compound	space group	method	ratio of the largest to the smallest principal resistivity	phonon-limited resistivity along the most conductive direction at 300 K [μΩ cm]	electrical resistivity of a square nanowire 8 nm wide at 300 K [μΩ cm]	Drude transport lifetime τtr at T = 300 K [fs]	plasma frequency (PBEsol) [eV]	phonon contribution to the electrical resistivity at 77 K (Ziman formula) [μΩ cm]
IrCuGaAl	Cmme	GGA-PBEsol	1.50	18.40	61.3	44.2	2.31	3.18